Computed values

Ag2Pt5Ni (space group I4/mmm) was studied in r²SCAN, where its electric field gradient V_zz at Ni equals 7.91 ×10²¹ V/m², its EFG asymmetry (Ni) equals 0.00, its magnitude of e²qQ/h at the Ni site equals 31.0 MHz, its max. NQR freq. (Ni) equals 15.5 MHz, its electric field gradient V_zz at Ag equals -2.79 ×10²¹ V/m² and its EFG asymmetry (Ag) equals 0.00.
59.8ZnO-14.9In2O3-17.2SnO2-8SiO2 glass (mol%) was studied in r2SCAN with HSE06's shift (remark: a learned potential made the glass), where its index of refraction at 633 nm equals 2.043.
MgZn3Ge4O12 (space group C2) was studied in GGA-PBEsol, where its static k value equals 10.9.
Within PBEsol+D3(BJ), TeSe (space group P1) (+0.5% uniaxial strain along [100]) (remark: doubtful: the step to a band edge, which was taken from another method's bands, may not hold here) is found to have a computed min. direct gap of 0.849 eV. Measurements on unstrained Se0.5Te0.5 (alloy, P3121) find an optical gap of 0.75 eV (approximate, nominal composition, optical absorption).